{"formula": "hcp yttrium (Y)", "sg": "P6_3/mmc, #194", "xc": "r²SCAN", "entropy of lattice vibrations at 50 K [J/(mol K)]": 5.7, "entropy of lattice vibrations at 100 K [J/(mol K)]": 17.1, "entropy of lattice vibrations at 200 K [J/(mol K)]": 32.5, "entropy of lattice vibrations at 298 K [J/(mol K)]": 42.1, "entropy of lattice vibrations at 600 K [J/(mol K)]": 59.3, "entropy of lattice vibrations at 1000 K [J/(mol K)]": 72.0, "measured": "standard entropy = 44.4 J/(mol K) (α, 298 K)"}